| crystal | space group | method | result |
|---|---|---|---|
| MgAlAsTe | No. 156 | r2SCAN+rVV10 | unit cell volume 98.24 Å³; number of atoms in the cell 4 |
| Ga3Al2P4Sb | Cm | r2SCAN meta-GGA | conventional cell volume 437.7 Å³; number of formula units Z 2 |
| NaFeS₃ | No. 148 | HSE06 hybrid DFT | conventional cell volume (hexagonal axes) 571.2 Å³; number of atoms in the cell 30 |
| Mg16Cr3S19 | I4/mmm | r2SCAN meta-GGA | volume of the conventional unit cell (Z = 2) 1316 Å³ |
| MgSn₂O₅ | No. 63 | DFT (PBEsol) | volume of the unit cell 431.9 Å³; number of formula units Z 4 |
| LiBaScSe₃ | No. 12 | vdW-DF3-opt2 | unit cell volume (Z = 4) 596.6 Å³; volume per atom 24.86 Å³ |
| Ti₂AsS | No. 187 | r2SCAN meta-GGA | unit cell volume (4 atoms) 65.40 Å³ |
| Ca₂NiVO₆ | No. 123 | SevenNet-0 (machine-learned potential) | cell volume V 111.1 Å³; number of formula units Z 1 |